Within r2SCAN+rVV10, amorphous As45Se38S17 (remark: a learned potential made the glass) is found to have a dens. of 4.111 g/cm^3, a Young's modulus (Y) of 16.194 GPa, an average CN of 2.460, an avg. bond length of 2.395 Å and a per-atom formation energy of -0.039 eV per atom. La24V7O45(BO3) (Pm, No. 6) was studied in hybrid DFT (HSE06), where its crystallographic density D_x equals 5.82 g/cm^3 and its decomposition energy ΔE_d (compound minus competing phases) equals 61 meV/atom. Ni3Ge2 (Cmcm) was studied in DFT (r2SCAN), where its crystallographic density D_x equals 8.76 g/cm^3, its decomposition energy ΔE_d (compound minus competing phases) equals 25 meV/atom, its cohesive energy equals 4.59 eV per atom and its density of states at the Fermi level equals 0.35 per eV per atom. P4Te3Se3 (Cm) was studied in r2SCAN+rVV10, where its crystallographic density D_x equals 4.91 g/cm^3, its decomposition energy ΔE_d (compound minus competing phases) equals 156 meV/atom and its cohesive energy equals 2.87 eV per atom. Rh2Pb3 (R-3c) was studied in DFT (r2SCAN), where its crystallographic density D_x equals 11.56 g/cm^3, its decomposition energy ΔE_d (compound minus competing phases) equals 32 meV/atom, its cohesive energy equals 3.97 eV per atom and its density of states at the Fermi level equals 0.61 per eV per atom. Mn2Pd (Cmcm, No. 63) was studied in DFT (r2SCAN), where its crystallographic density D_x equals 8.11 g/cm^3, its decomposition energy ΔE_d (compound minus competing phases) equals 1 meV/atom, its cohesive energy equals 3.88 eV per atom and its density of states at the Fermi level equals 0.51 per eV per atom. Within rev-vdW-DF2, Bi2GeTe4 (R-3m, No. 166) is found to have a crystallographic density D_x of 7.30 g/cm^3 and a decomposition energy ΔE_d (compound minus competing phases) of 4 meV/atom. In the lab, it shows a density of 7.54 g/cm³ (hexagonal, experimental density). Within r2SCAN+rVV10, Ge20Si12As5Se63 glass (remark: a learned potential made the glass) is found to have a mass density ρ_m of 3.94 g/cm^3. beta-GaO(OH) (Pmn21) was studied in DFT (r2SCAN), where its crystallographic density D_x equals 5.41 g/cm^3, its decomposition energy ΔE_d (compound minus competing phases) equals 14 meV/atom and its cohesive energy equals 4.42 eV per atom. When GaO(OH) (phase not stated) is measured, the density is 5.23 g/cm³ (orthorhombic). CaFeC2 (Cc, No. 9) was studied in DFT (r2SCAN), where its crystallographic density D_x equals 3.89 g/cm^3 and its cohesive energy equals 5.54 eV per atom. MnTh2CN2 (Immm, No. 71) was studied in DFT (r2SCAN), where its crystallographic density D_x equals 10.42 g/cm^3, its decomposition energy ΔE_d (compound minus competing phases) equals -6 meV/atom, its cohesive energy equals 6.58 eV per atom and its density of states at the Fermi level equals 0.10 per eV per atom. Within DFT (PBEsol), Ti3MnFe2N (Fd-3m, No. 227) is found to have a crystallographic density D_x of 6.62 g/cm^3, a decomposition energy ΔE_d (compound minus competing phases) of 12 meV/atom and a density of states at the Fermi level of 0.69 per eV per atom. Zr2H3S2 (R-3m, No. 166) was studied in DFT (r2SCAN), where its crystallographic density D_x equals 4.28 g/cm^3, its decomposition energy ΔE_d (compound minus competing phases) equals 173 meV/atom, its cohesive energy equals 4.44 eV per atom and its density of states at the Fermi level equals 0.45 per eV per atom. 96.9SiO2·3.1P2O5 glass was studied in r2SCAN+rVV10 (remark: a learned potential made the glass), where its dens. equals 2.245 g/cm^3, its Young's modulus (Y) equals 64.3 GPa, its cation coordination number (mean) equals 3.99, its avg. bond length equals 1.618 Å and its per-atom formation energy equals -2.91 eV per atom. La5AuTe4 (I4/mmm, No. 139) was studied in r2SCAN+rVV10, where its crystallographic density D_x equals 7.04 g/cm^3, its decomposition energy ΔE_d (compound minus competing phases) equals 33 meV/atom, its cohesive energy equals 5.09 eV per atom and its density of states at the Fermi level equals 0.75 per eV per atom. Within DFT (r2SCAN), Ba2Cu2ThSe5 (C2/m) is found to have a crystallographic density D_x of 6.36 g/cm^3, a decomposition energy ΔE_d (compound minus competing phases) of -18 meV/atom and a cohesive energy of 4.72 eV per atom. FeSnSe3 (P-1, No. 2) was studied in r2SCAN+rVV10, where its crystallographic density D_x equals 5.58 g/cm^3, its decomposition energy ΔE_d (compound minus competing phases) equals 17 meV/atom, its cohesive energy equals 3.71 eV per atom and its density of states at the Fermi level equals 0.08 per eV per atom. Within DFT (r2SCAN), LaInAl2O6 (R32, No. 155) is found to have a crystallographic density D_x of 6.395 g/cm^3, a mean nearest-neighbour (NN) spacing of 1.973 Å, a lattice parameter along the a axis of 5.277 Å, a lattice parameter c of 13.04 Å and an average nearest-neighbor distance at the 3-coordinate In site of 2.141 Å. Sr2YAlO5 (Ima2) was studied in DFT (r2SCAN), where its crystallographic density D_x equals 5.06 g/cm^3, its decomposition energy ΔE_d (compound minus competing phases) equals 26 meV/atom and its cohesive energy equals 6.19 eV per atom. Within r2SCAN+rVV10, Hf0.75Sr0.25O1.126N0.416 glass (remark: a learned potential made the glass) is found to have a dens. of 8.198 g/cm^3, a Young's modulus (Y) of 109.865 GPa, a cation coordination number (mean) of 5.961, an avg. bond length of 2.246 Å and a per-atom formation energy of -3.062 eV per atom. Within r2SCAN+rVV10, Fr5Sr3PtBi3 (Pmn21, No. 31) is found to have a crystallographic density D_x of 6.73 g/cm^3. Within r2SCAN+rVV10, HfRuTaO7 (P21/c, No. 14) is found to have a crystallographic density D_x of 8.40 g/cm^3, a decomposition energy ΔE_d (compound minus competing phases) of 35 meV/atom and a cohesive energy of 6.76 eV per atom. Within DFT (LDA), Y4SnTe3 (Cmmm, No. 65) is found to have a crystallographic density D_x of 6.43 g/cm^3, a decomposition energy ΔE_d (compound minus competing phases) of 7 meV/atom and a density of states at the Fermi level of 0.38 per eV per atom. RbCuCoO2 (Pbcn, No. 60) was studied in r2SCAN+U, where its crystallographic density D_x equals 4.51 g/cm^3 and its decomposition energy ΔE_d (compound minus competing phases) equals 55 meV/atom. 63.7HfO2·26.4SiO2·9.9La2O3 glass was studied in r2SCAN+rVV10 (remark: a learned potential made the glass), where its mass density ρ_m equals 7.17 g/cm^3. Within DFT (r2SCAN), LiBaBS3 (P21/c) is found to have a crystallographic density D_x of 3.21 g/cm^3, a decomposition energy ΔE_d (compound minus competing phases) of -16 meV/atom and a cohesive energy of 4.59 eV per atom. Cs5SnP3 (Pnma) was studied in DFT (r2SCAN), where its crystallographic density D_x equals 4.04 g/cm^3, its decomposition energy ΔE_d (compound minus competing phases) equals 15 meV/atom and its cohesive energy equals 2.35 eV per atom. EuAl4 (I4/mmm, No. 139) was studied in DFT (r2SCAN), where its crystallographic density D_x equals 4.10 g/cm^3, its decomposition energy ΔE_d (compound minus competing phases) equals -14 meV/atom, its cohesive energy equals 3.63 eV per atom and its density of states at the Fermi level equals 0.31 per eV per atom. In the lab, EuAl4 (I4/mmm) shows a density of 3.997 g/cm³ (X-ray density). Within r2SCAN+rVV10, BiScSnO5 (P21/m, No. 11) is found to have a crystallographic density D_x of 7.36 g/cm^3, a decomposition energy ΔE_d (compound minus competing phases) of 18 meV/atom and a cohesive energy of 5.44 eV per atom. Cu2FeF9 (P-3m1, No. 164) was studied in r2SCAN+U, where its crystallographic density D_x equals 3.67 g/cm^3 and its decomposition energy ΔE_d (compound minus competing phases) equals 32 meV/atom. Ca2RhZn3 (R-3m, No. 166) was studied in DFT (r2SCAN), where its crystallographic density D_x equals 5.65 g/cm^3, its decomposition energy ΔE_d (compound minus competing phases) equals 25 meV/atom, its cohesive energy equals 2.75 eV per atom and its density of states at the Fermi level equals 0.56 per eV per atom. CrRuP2 (Cmc21, No. 36) was studied in DFT (r2SCAN), where its crystallographic density D_x equals 6.62 g/cm^3.